Calculated properties

When Ti3Ir2AuGa2Al (Amm2) is calculated with HSE06, the unit-cell volume (Z = 2) is 275.9 Å³.
We ran PBEsol on Al2 C4 Ta3 Ti3 (P-3m1) and found that its unit-cell volume (Z = 1) is 152.6 Å³.
When NdCdAsO (P4/nmm) is calculated with PBE, the unit-cell volume (Z = 2) is 164.2 Å³.
We ran r²SCAN+rVV10 on NbNi (P4/nmm) and found that its unit-cell volume is 57.05 Å³ and its number of formula units Z is 2.